Calculated properties

compound & space group & functional & remark & result \\
\hline
tetragonal Ti$_{2}$PtAl & #123 & DFT (r2SCAN) & - & convex hull distance ΔE$_{hull}$ 10 meV atom⁻¹; cohesive energy (E$_{coh}$) 5.45 eV/atom; density of states at the Fermi energy 0.55 per eV per atom; bare electronic specific heat coefficient γ 5.20 mJ/(mol K²); density 8.46 g/cm³; E$_{form}$ (SOC) -0.796 eV/atom \\
SrSb & P63/mmc & r²SCAN+rVV10 & - & convex hull distance ΔE$_{hull}$ 18 meV atom⁻¹; cohesive energy (E$_{coh}$) 3.51 eV/atom; density of states at the Fermi energy 0.25 per eV per atom; bare electronic specific heat coefficient γ 1.18 mJ/(mol K²); density 4.73 g/cm³; E$_{form}$ (SOC) -1.145 eV/atom \\
orthorhombic Pr$_{3}$Ag$_{4}$Sn$_{4}$ & #71 & DFT (r2SCAN) & 4f levels left out & convex hull distance ΔE$_{hull}$ 0.0 meV atom⁻¹; density of states at the Fermi energy 0.20 per eV per atom; bare electronic specific heat coefficient γ 5.3 mJ/(mol K²); density 8.14 g/cm³; E$_{form}$ (SOC) -0.613 eV/atom \\
cubic Ni$_{8}$PdS$_{8}$ & #225 & DFT (r2SCAN) & - & convex hull distance ΔE$_{hull}$ 23 meV atom⁻¹; cohesive energy (E$_{coh}$) 4.27 eV/atom; density of states at the Fermi energy 0.90 per eV per atom; bare electronic specific heat coefficient γ 36.0 mJ/(mol K²); density 5.34 g/cm³ \\
Mg3Ag4Sn2 & C2/m & DFT (r2SCAN) & - & convex hull distance ΔE$_{hull}$ 105 meV atom⁻¹; cohesive energy (E$_{coh}$) 2.62 eV/atom; density of states at the Fermi energy 0.25 per eV per atom; bare electronic specific heat coefficient γ 5.22 mJ/(mol K²); density 6.50 g/cm³; E$_{form}$ (SOC) -0.050 eV/atom \\
orthorhombic Mg$_{2}$Pd$_{3}$Pt & #65 & DFT (r2SCAN) & - & convex hull distance ΔE$_{hull}$ 28 meV atom⁻¹; cohesive energy (E$_{coh}$) 4.16 eV/atom; density of states at the Fermi energy 0.42 per eV per atom; bare electronic specific heat coefficient γ 5.94 mJ/(mol K²); density 10.1 g/cm³; E$_{form}$ (SOC) -0.581 eV/atom \\
PtZnGa & Cm & DFT (r2SCAN) & - & convex hull distance ΔE$_{hull}$ 43 meV atom⁻¹; cohesive energy (E$_{coh}$) 3.86 eV/atom; density of states at the Fermi energy 0.35 per eV per atom; bare electronic specific heat coefficient γ 2.46 mJ/(mol K²); density 10.87 g/cm³; E$_{form}$ (SOC) -0.508 eV/atom \\
tetragonal Ti$_{2}$VAuC & #123 & DFT (r2SCAN) & - & convex hull distance ΔE$_{hull}$ 0.0 meV atom⁻¹; cohesive energy (E$_{coh}$) 5.65 eV/atom; density of states at the Fermi energy 0.47 per eV per atom; bare electronic specific heat coefficient γ 5.50 mJ/(mol K²); density 8.46 g/cm³; E$_{form}$ (SOC) -0.653 eV/atom \\